Within DFT (r2SCAN), monoclinic Zn3Ga2Te6 in C2 is found to have a volume of the unit cell (22 atoms) of 659.1 Å³ and a volume per atom of 29.96 Å³.
Within DFT (r2SCAN), Ca2ZnAuN in P4/mmm is found to have a volume of the unit cell (Z = 1) of 94.44 Å³.
A15 Ti3Pd was studied in EAM (force field), where its volume of the unit cell (8 atoms) equals 140.5 Å³.
tetragonal WPd3Cu2 in P4/mmm was studied in r2SCAN+SOC, where its volume of the unit cell equals 83.09 Å³ and its number of formula units Z equals 1.
FrYTe4 in P4/nbm was studied in r2SCAN+rVV10, where its volume of the unit cell (12 atoms) equals 451.2 Å³ and its volume per atom equals 37.60 Å³.
GaAlIn2PAs3 in Pmm2 was studied in OFR2, where its volume of the unit cell equals 196.2 Å³, its number of atoms in the cell equals 8 and its volume per atom equals 24.53 Å³.
Within rVV10, monoclinic TaWMoS6 in Cm is found to have a volume of the unit cell of 340.3 Å³ and a number of formula units Z of 2.
Within hybrid DFT (HSE06), Ag2HgGeSe2S2 in C2 is found to have a volume of the unit cell (16 atoms) of 398.9 Å³.
3R-tungsten diselenide was studied in r2SCAN+D4, where its volume of the unit cell (hexagonal axes) equals 187.9 Å³ and its number of formula units Z equals 3.
Within DFT (r2SCAN), Ti2Ir6B in Fm-3m is found to have a volume of the unit cell of 495.8 Å³, a number of atoms in the cell of 36 and a volume per atom of 13.77 Å³.
rhombohedral CdHgZn3S5 in R3m was studied in DFT (LDA), where its volume of the unit cell (hexagonal axes) equals 635.6 Å³ and its number of atoms in the cell equals 30.
Within DFT (r2SCAN), trigonal CsLaCd2Te4 in P3m1 is found to have a volume of the unit cell (8 atoms) of 316.0 Å³.
Within BEEF-vdW, orthorhombic Sc4CuAgGa6 in Fmm2 is found to have a volume of the unit cell (Z = 4) of 866.1 Å³ and a volume per atom of 18.04 Å³.
Within MACE-MPA-0 (machine-learned potential), hexagonal LaNi4Cu in P-6m2 is found to have a volume of the unit cell of 88.12 Å³ and a number of atoms in the cell of 6.
tetragonal Zr2InAlC in P4/mmm was studied in PET-OMAD-S (machine-learned potential), where its volume of the unit cell equals 84.62 Å³ and its number of formula units Z equals 1.
Within DFT (LDA), CaHfCo5Ni5 in Cmm2 is found to have a volume of the unit cell of 293.0 Å³, a number of atoms in the cell of 24 and a volume per atom of 12.21 Å³.
Within DFT (PBE), zincblende indium phosphide in F-43m is found to have a volume of the unit cell of 211.6 Å³ and a number of atoms in the cell of 8.
monoclinic TaVGe2Si2 in C2/m was studied in DFT (PBEsol), where its volume of the unit cell equals 172.1 Å³ and its number of atoms in the cell equals 12.
Within MACE-MPA-0 (machine-learned potential), cubic SnSe2 (tin diselenide) in Fd-3m is found to have a volume of the unit cell of 1341 Å³ and a number of atoms in the cell of 48.
Within DFT (r2SCAN), monoclinic Y8Sc23VO48 in P2 is found to have a volume of the unit cell (Z = 1) of 1006 Å³ and a volume per atom of 12.57 Å³.
Li3EuNb20O31N in P1 was studied in DFT (r2SCAN), where its volume of the unit cell (Z = 1) equals 749.8 Å³.
Within DFT (r2SCAN), orthorhombic NaLi3Si6 in Pnma is found to have a volume of the unit cell (40 atoms) of 700.0 Å³.
orthorhombic Fr2AsP2 in Fmmm was studied in DFT (r2SCAN), where its volume of the unit cell equals 1579 Å³ and its number of formula units Z equals 8.
CdGa4Sb4S in Cm was studied in SG4, where its volume of the unit cell (Z = 2) equals 554.4 Å³.